Simulation summary

| formula | symmetry | functional | remark | result |
|---|---|---|---|---|
| elpasolite Cs2NaLuBr6 | Fm-3m | DFT-HSE06 | - | cell volume (Z = 4) 1469 Å³; volume per atom 36.72 Å³ |
| Pd$_2$PtMn | P4/mmm | DFT-PBEsol | - | cell volume (Z = 1) 57.23 Å³; volume per atom 14.31 Å³ |
| Heusler Ni2HfAl | Fm-3m | DFT-r2SCAN | - | cell volume 220.6 Å³; number of formula units Z 4; volume per atom 13.79 Å³ |
| ordered Cs$_3$In$_{0.5}$Ga$_{0.5}$Nb$_4$W$_4$O$_{24}$ | P1 | r2SCAN+U | - | cell volume 1137 Å³; number of atoms in the cell 72 |
| Ge$_2$SiC | Pmm2 | DFT-PBEsol | doubtful: the k-mesh, or the interpolation on it, may be too coarse | cell volume (4 atoms) 63.22 Å³ |
| CdNa$_2$Cl$_4$ | Cmmm | PET-OMat-S (machine-learned potential) | - | cell volume (Z = 2) 368.3 Å³ |
| selenium monosulfide | P3$_2$21 | DFT-r2SCAN | - | cell volume (Z = 3) 170.2 Å³ |
| chalcopyrite ZnGeAs2 | I-42d | revPBE | - | cell volume 384.3 Å³; number of formula units Z 4 |
| ordered Sc$_2$RuIn$_{0.5}$Al$_{0.5}$ | Pmmm | PW91 | - | cell volume (8 atoms) 151.2 Å³ |
| K5AgSe3 | P-62m | DFT-PBEsol | - | cell volume 319.4 Å³; number of atoms in the cell 9 |
| Cr3Si-type RhNb$_3$ | - | r2SCAN-L | - | cell volume (Z = 2) 137.5 Å³ |
| Sn$_6$Co$_6$Ti | P6/mmm | DFT-r2SCAN | - | cell volume 207.9 Å³; number of atoms in the cell 13; volume per atom 15.99 Å³ |
| RhCoAs | P$\bar{6}$2m | PET-OMat-S (machine-learned potential) | - | cell volume 125.6 Å³; number of formula units Z 3 |
| PbSn3S4 | Cmmm | vdW-DF3-opt2 | - | cell volume 398.0 Å³; number of atoms in the cell 16 |
| IrAuSe$_2$ | R$\bar{3}$m | DFT-HSE06 | - | cell volume (hexagonal axes) 267.0 Å³; number of atoms in the cell 12 |
| Mg5S4Te | R3m | DFT-PBEsol | - | cell volume (hexagonal axes) 732.5 Å³; number of formula units Z 3 |